Simulation summary

Ba₄AsPO (Cmcm) by r2SCAN + SOC (remark: The undoped crystal's own electrons and holes change the coefficient by 10 μV/K or more up to 10¹⁸ per cm³ at 900 K, and the second set's often at heavier doping and lower temperature too. Those values hang on the gap, and on giving electrons and holes the same relaxation time. r2SCAN usually makes a gap too narrow. HSE06 gives these bands a gap of 1.19 eV) -> undoped conductivity σ divided by scattering time τ at 600 K 0.00055 ×10¹⁸ per Ω m s, undoped conductivity σ divided by scattering time τ at 900 K 0.022 ×10¹⁸ per Ω m s
Mg2NiO4 (Imma), at 300 K by r2SCAN+U -> third- to second-order force ratio F3/F2 in percent at classical thermal displacements 14, percentage of the inverse lifetime of heat-carrying phonons due to four-phonon collisions 3, coherence contribution to lattice thermal conductivity in percent 1
IrBiBaLiO₆ (Cm) by HSE (remark: the magnetic order is undecided) -> magnetization M 0.00 μB/atom
Sc2Ti (C2/m) by r²SCAN -> ρλ along the worst axis 62.3 ×10⁻¹⁶ Ω m²
MoCa₂F₈ (C2/m) by r2SCAN+U -> effective DOS Nv (T = 300 K) 2.8e+20 cm^-3, VB1–VB2 splitting in the spin channel of the VBM 0.19 eV, absolute energy difference between the majority- and minority-spin VBMs 1.54 eV
gallium vanadate (GaVO₄) (Cmcm) by r²SCAN -> hole Fröhlich coupling constant 2.85, hole-polaron binding energy Eb 215 meV, polaron-renormalized hole effective mass 3.5 m_0, ⟨ħω_LO⟩ 73 meV
Cu₂Pt₃Pd (P3̄m1) by r²SCAN (remark: metallic, and in good metals electrons carry most of the heat) -> bulk/shear modulus ratio 2.88, speed of sound (longitudinal) 4.49 km s⁻¹, transverse speed of sound 2.18 km s⁻¹, average sound velocity 2.45 km s⁻¹, Debye temperature TD 302 K, lower limit of lattice thermal conductivity 0.84 W/(m·K)
yttrium scandate (YScO₃) (Pnma), substitutional magnesium impurity at the scandium site by r2SCAN with HSE06 band edges -> luminescence band width at 300 K for capture of an electron by the defect with charge 0 0.64 eV
C4H12Cu2F4N2O4 (C2/c) by r2SCAN+rVV10 shifted to the HSE06 gap -> direct absorption edge (α = 1 μm⁻¹) 4.25 eV, calculated E_onset − Eg 0.05 eV, direct absorption edge (α = 10 μm⁻¹) 6.97 eV, optical absorption coefficient for vertical transitions at a wavelength of 589 nm 0.00 per μm, ideal solar cell efficiency η (thickness L = 0.5 μm, direct absorption) 0.0 %
PrRu4P12 (Im-3) by r²SCAN -> C33 319 GPa, C44 113 GPa, C66 113 GPa
Ge₃O₄ (P2₁/c) by rVV10 -> enthalpy of formation -1.51 eV atom⁻¹
B2 cobalt aluminide by r²SCAN -> density ρ 6.27 g/cm^3, decomposition energy (negative if stable) -98 meV atom⁻¹, atomization energy per atom 4.70 eV atom⁻¹, Fermi-level density of states 0.18 per eV per atom; vs measured: density 6.04 g/cm³ (cubic, theoretical density)
MgY₂La (P4/mmm) by r²SCAN -> bulk elastic modulus 35 GPa
Zr₃Sb(100) surface (I4̄), top layer Zr, then Sb by r²SCAN -> displacement of surface zirconium atoms away from the middle of the slab -0.23 Å
Al₃CoTa₂ (R3̄m), +0.5% [112̄0] uniaxial strain by GGA-PBEsol -> min. optical phonon freq. at Γ (imag. as negative) 103.9 cm^-1
Bi₂Pd₃Sb₂ (C2/m) by r²SCAN -> width of the photon-energy range with hyperbolic dispersion 0.00 eV, avg. Im ε_inter for λ from 800 to 2500 nm 53